Computed values

1. orthorhombic GaCuSeTe (I2<sub>1</sub>2<sub>1</sub>2<sub>1</sub>), +1.6% (100) biaxial strain: r2SCAN meta-GGA lowest Γ-point phonon frequency excluding acoustic modes (imaginary reported as negative) 61.06 cm⁻¹
2. tetragonal ZnY<sub>2</sub>GeN<sub>4</sub> (I-4): r2SCAN meta-GGA lowest Γ-point phonon frequency excluding acoustic modes (imaginary reported as negative) 153.8 cm⁻¹
3. hexagonal tungsten digermanide (P6<sub>2</sub>22): CHGNet 0.3.0 (machine-learned potential) lowest Γ-point phonon frequency excluding acoustic modes (imaginary reported as negative) -34.93 cm⁻¹
4. tetragonal Na<sub>2</sub>KCsTe<sub>2</sub> (P4mm), -1.2% (110) biaxial strain: GGA-PBEsol lowest Γ-point phonon frequency excluding acoustic modes (imaginary reported as negative) 49.77 cm⁻¹
5. tetragonal InRhHf<sub>4</sub> (P4/mmm), +2.4% (001) biaxial strain: PET-OMAD-S (machine-learned potential) lowest Γ-point phonon frequency excluding acoustic modes (imaginary reported as negative) 56.83 cm⁻¹
6. tetragonal SnAlCuSe<sub>4</sub> (I-4), +2% (001) biaxial strain: DFT-LDA lowest Γ-point phonon frequency excluding acoustic modes (imaginary reported as negative) 66.62 cm⁻¹
7. orthorhombic MgSrSe<sub>4</sub> (I222): MACE-MPA-0 (machine-learned potential) lowest Γ-point phonon frequency excluding acoustic modes (imaginary reported as negative) 58.52 cm⁻¹
8. MoMn2Al (Fm-3m): vdW-DF2 lowest Γ-point phonon frequency excluding acoustic modes (imaginary reported as negative) 173.4 cm⁻¹
9. orthorhombic Be<sub>3</sub>HgTe<sub>4</sub> (Amm2): LDA+SOC lowest Γ-point phonon frequency excluding acoustic modes (imaginary reported as negative) 29.34 cm⁻¹
10. Cd3ZnSTe3 (R3m), +3% biaxial strain in the (11-20) plane, other dimensions held: r2SCAN meta-GGA lowest Γ-point phonon frequency excluding acoustic modes (imaginary reported as negative) 27.34 cm⁻¹
11. Cu2Al2SO3 (Cm): r2SCAN meta-GGA lowest Γ-point phonon frequency excluding acoustic modes (imaginary reported as negative) 83.82 cm⁻¹
12. hexagonal TiBaAs<sub>2</sub> (P6<sub>3</sub>/mmc): r2SCAN meta-GGA lowest Γ-point phonon frequency excluding acoustic modes (imaginary reported as negative) 65.53 cm⁻¹